When Cu2GaS3 in Cc is calculated with r2SCAN, the Drude plasma energy ħΩ_p is 2.69 eV, the rms band velocity at the Fermi level is 3.19 ×10⁵ m/s, the figure of merit ρ_0λ is 23.4 ×10⁻¹⁶ Ω m², the minimum unscreened plasma frequency is 2.29 eV, the ω_p,max is 3.12 eV and the ρλ along the most favorable axis is 17.4 ×10⁻¹⁶ Ω m². When a neutral Se-on-S antisite in Hf3TiS2Se6 in C2/m (36-atom cell) is calculated with rVV10, the density of states within about 0.4 eV of the Fermi energy is 0.183 states/eV per atom. When a substitutional Fe impurity at the Nb site in NbMoSe2Te2 in P-6m2 (1 in 4) is calculated with r2SCAN+rVV10, the unit-cell parameter a is 3.473 Å and the length of lattice vector c is 13.49 Å. We ran r2SCAN on Ta2CAs in R3m and found that its Drude plasma energy ħΩ_p is 5.93 eV, its rms band velocity at the Fermi level is 6.66 ×10⁵ m/s, its figure of merit ρ_0λ is 10.2 ×10⁻¹⁶ Ω m², its minimum unscreened plasma frequency is 5.75 eV, its ω_p,max is 6.26 eV and its ρλ along the most favorable axis is 9.31 ×10⁻¹⁶ Ω m². When Fe4O5F3 in P1 is calculated with HSE06, the theoretical band gap E_g is 1.40 eV. We ran r2SCAN+U shifted to the HSE06 gap on NiPdPt2O6 in Cmmm and found that its a-axis refractive index at 589 nm is 2.94, its b-axis refractive index at 589 nm is 3.01 and its n_c(589 nm) is 3.23. We ran HSE06 on AsPO5 in P2_12_12_1 and found that its theoretical minimum direct band gap is 4.50 eV, its density ρ is 3.91 g/cm^3 and its energy above the lowest-energy combination of other phases is -64 meV/atom. We ran HSE06 on Rb2CaMgF6 in Fm-3m (at 4.5 GPa) and found that its theoretical E_g (direct) is 9.553 eV.